Calculated properties

[r²SCAN] Pd₂SnP (No. 62): mean net atomic charge of Pd from Bader analysis = -0.27 e, mean net atomic charge of Sn from Bader analysis = 0.61 e, mean net atomic charge of P from Bader analysis = -0.07 e
[r²SCAN+rVV10] K₅Ti₂S₆ (No. 15): mean net atomic charge of K from Bader analysis = 0.83 e, mean net atomic charge of Ti from Bader analysis = 1.70 e, mean net atomic charge of S from Bader analysis = -1.26 e
[r²SCAN+U] Mn₂O₃F (No. 63): mean net atomic charge of Mn from Bader analysis = 1.99 e, mean net atomic charge of O from Bader analysis = -1.08 e, mean net atomic charge of F from Bader analysis = -0.75 e
[r²SCAN] ZrNb2Al (Cmcm): mean net atomic charge of Zr from Bader analysis = 1.09 e, mean net atomic charge of Nb from Bader analysis = -0.04 e, mean net atomic charge of Al from Bader analysis = -1.02 e
[r²SCAN+rVV10] FrIn₄Br₅ (No. 12): mean net atomic charge of Fr from Bader analysis = 0.84 e, mean net atomic charge of In from Bader analysis = 0.71 e, mean net atomic charge of Br from Bader analysis = -0.74 e
[r²SCAN+U] BaSmCuO₂(BO₃) (No. 100): mean net atomic charge of Ba from Bader analysis = 1.59 e, mean net atomic charge of Sm from Bader analysis = 2.23 e, mean net atomic charge of Cu from Bader analysis = 1.13 e, mean net atomic charge of B from Bader analysis = 2.41 e, mean net atomic charge of O from Bader analysis = -1.47 e
[r²SCAN] Mg4As2O (I4/mmm): mean net atomic charge of Mg from Bader analysis = 1.67 e, mean net atomic charge of As from Bader analysis = -2.42 e, mean net atomic charge of O from Bader analysis = -1.84 e
[r²SCAN+rVV10] C26H10F2N4S2 (P-1): mean net atomic charge of C from Bader analysis = 0.18 e, mean net atomic charge of H from Bader analysis = 0.10 e, mean net atomic charge of N from Bader analysis = -1.22 e, mean net atomic charge of S from Bader analysis = 0.29 e, mean net atomic charge of F from Bader analysis = -0.68 e
[r²SCAN+U+rVV10] NaMnInCl₆ (No. 102): mean net atomic charge of Na from Bader analysis = 0.88 e, mean net atomic charge of Mn from Bader analysis = 1.48 e, mean net atomic charge of In from Bader analysis = 1.77 e, mean net atomic charge of Cl from Bader analysis = -0.69 e
[r²SCAN] V₂CuAu (No. 99): mean net atomic charge of V from Bader analysis = 0.70 e, mean net atomic charge of Cu from Bader analysis = -0.37 e, mean net atomic charge of Au from Bader analysis = -1.02 e
[r²SCAN+rVV10] La4SbTe3 (Cmmm): mean net atomic charge of La from Bader analysis = 1.52 e, mean net atomic charge of Sb from Bader analysis = -1.75 e, mean net atomic charge of Te from Bader analysis = -1.45 e
[r²SCAN] Co₂BeGe (No. 225): mean net atomic charge of Co from Bader analysis = -0.74 e, mean net atomic charge of Be from Bader analysis = 1.55 e, mean net atomic charge of Ge from Bader analysis = -0.07 e
[r²SCAN] MgRu₂B₂ (No. 127): mean net atomic charge of Mg from Bader analysis = 1.62 e, mean net atomic charge of Ru from Bader analysis = -0.46 e, mean net atomic charge of B from Bader analysis = -0.35 e
[r²SCAN+rVV10] Na₂ZrTeSe₂ (No. 12): mean net atomic charge of Na from Bader analysis = 0.85 e, mean net atomic charge of Zr from Bader analysis = 2.02 e, mean net atomic charge of Te from Bader analysis = -1.23 e, mean net atomic charge of Se from Bader analysis = -1.25 e
[r²SCAN] Rb₂GeCl₂F₄ (No. 12): mean net atomic charge of Rb from Bader analysis = 0.90 e, mean net atomic charge of Ge from Bader analysis = 2.58 e, mean net atomic charge of Cl from Bader analysis = -0.67 e, mean net atomic charge of F from Bader analysis = -0.76 e
[r²SCAN] La₈Rh₅Pd (No. 82): mean net atomic charge of La from Bader analysis = 1.24 e, mean net atomic charge of Rh from Bader analysis = -1.69 e, mean net atomic charge of Pd from Bader analysis = -1.48 e
[r²SCAN+rVV10] Sr8PdBi5 (I-4): mean net atomic charge of Sr from Bader analysis = 1.35 e, mean net atomic charge of Pd from Bader analysis = -1.53 e, mean net atomic charge of Bi from Bader analysis = -1.86 e
[r²SCAN] Mn₂Co₂Ir₂GaAl (No. 115): mean net atomic charge of Mn from Bader analysis = 0.80 e, mean net atomic charge of Co from Bader analysis = -0.16 e, mean net atomic charge of Ir from Bader analysis = -1.92 e, mean net atomic charge of Ga from Bader analysis = 0.50 e, mean net atomic charge of Al from Bader analysis = 2.06 e
[r²SCAN] Y₃P₂Se (No. 139): mean net atomic charge of Y from Bader analysis = 1.82 e, mean net atomic charge of P from Bader analysis = -1.96 e, mean net atomic charge of Se from Bader analysis = -1.53 e
[r²SCAN] Ca5Au2 (C2/c): mean net atomic charge of Ca from Bader analysis = 1.18 e, mean net atomic charge of Au from Bader analysis = -2.96 e
[r²SCAN] SrMgAl (Pnma): mean net atomic charge of Sr from Bader analysis = 1.28 e, mean net atomic charge of Mg from Bader analysis = 1.13 e, mean net atomic charge of Al from Bader analysis = -2.41 e
[r²SCAN] MgPd₂ (No. 62): mean net atomic charge of Mg from Bader analysis = 1.60 e, mean net atomic charge of Pd from Bader analysis = -0.80 e
[r²SCAN+rVV10] C₆H₁₇NO₂P₂ (No. 2): mean net atomic charge of C from Bader analysis = -0.62 e, mean net atomic charge of H from Bader analysis = 0.09 e, mean net atomic charge of P from Bader analysis = 3.21 e, mean net atomic charge of O from Bader analysis = -1.54 e, mean net atomic charge of N from Bader analysis = -1.08 e
[r²SCAN] LaRuZn₄ (No. 51): mean net atomic charge of La from Bader analysis = 1.28 e, mean net atomic charge of Ru from Bader analysis = -0.86 e, mean net atomic charge of Zn from Bader analysis = -0.10 e